Computed values

compound, space group, theory, result
Y17Bi6SbO36, #1, r²SCANh, cell volume V 931.2 Å³; number of atoms in the cell 60
B2 LuIr, Pm-3m, PBE, cell volume V (2 atoms) 37.92 Å³
Cu16Mg7TiSn8Te32, #121, r²SCAN+rVV10, cell volume V (128 atoms) 3777 Å³
Sr2PdIn2, #12, r2SCAN, cell volume V (Z = 4) 595.4 Å³; volume per atom 29.77 Å³
9R-CsCoF3, -, r2SCAN, "cell volume V (hexagonal axes, 45 atoms) 744.3 Å³"
Cu3Sn, #194, LDA, cell volume V (8 atoms) 107.4 Å³
Co2WSi3, P-4m2, HSE06, cell volume V (6 atoms) 79.38 Å³
Cs3YbF6, #225, SevenNet-0 (machine-learned potential), cell volume V 975.4 Å³; number of formula units Z 4
Na2LiPO4, #33, r2SCAN, cell volume V (32 atoms) 381.4 Å³
HgPbO3, #63, SevenNet-0 (machine-learned potential), cell volume V (Z = 4) 296.6 Å³
MgRuO3, P6322, HSEsol, cell volume V (Z = 2) 106.0 Å³
Pt2CdGa, P4/mmm, HISS+SOC, cell volume V 62.62 Å³; number of formula units Z 1; volume per atom 15.66 Å³
cubic Laves phase TiCo2, -, EAM (force field), cell volume V 314.6 Å³; number of atoms in the cell 24; volume per atom 13.11 Å³
Cs2IrCl2Br4, I4/mmm, r2SCAN, cell volume V 594.3 Å³; number of formula units Z 2
Cs3H2F, Immm, PET-MAD-S 1.6+D3(BJ) (machine-learned potential), cell volume V (Z = 2) 352.0 Å³; volume per atom 29.34 Å³
MnFe3, P-6m2, LDA, cell volume V 38.79 Å³; number of formula units Z 1; volume per atom 9.698 Å³
LiTl2YCl6, #148, r²SCAN+rVV10, "cell volume V (hexagonal axes, 30 atoms) 784.5 Å³"
Pt3Ge, Cmcm, r2SCAN, cell volume V 252.8 Å³; number of atoms in the cell 16
Rb2Zn2OSe2, #12, HISS, cell volume V (Z = 2) 336.3 Å³
ZrNb3C2N2, #156, SevenNet-l3i5 (machine-learned potential), cell volume V 92.33 Å³; number of formula units Z 1
La3Sn2Ga, #164, HSE06, cell volume V (6 atoms) 179.8 Å³
TlHfS2Cl, #11, r²SCAN+rVV10, cell volume V (Z = 2) 257.3 Å³; volume per atom 25.73 Å³
CsNa2TaSeS3, #8, r2SCAN, cell volume V 486.1 Å³; number of formula units Z 2
VPd2Au, #123, SevenNet-l3i5 (machine-learned potential), cell volume V 62.64 Å³; number of atoms in the cell 4
Ba2AlSbO6, #225, HISS+SOC, cell volume V 495.6 Å³; number of atoms in the cell 40
LaY3B24, #47, r2SCAN, cell volume V (28 atoms) 276.9 Å³
C15 SrIr2, -, r2SCAN, cell volume V (24 atoms) 456.2 Å³
Ga7AlSe5S3, #156, PET-MAD-S 1.6+D3(BJ) (machine-learned potential), cell volume V (16 atoms) 372.2 Å³; volume per atom 23.26 Å³
Al2Se3, Imm2, PET-OMat-S (machine-learned potential), cell volume V 261.6 Å³; number of atoms in the cell 10; volume per atom 26.16 Å³
AlB2N3, Amm2, r²SCAN+rVV10, cell volume V 237.7 Å³; number of formula units Z 4
AuSn, #156, PBE, cell volume V 302.3 Å³; number of atoms in the cell 12
NiSn(BO3)2, #148, r2SCAN, "cell volume V (hexagonal axes, 30 atoms) 282.9 Å³"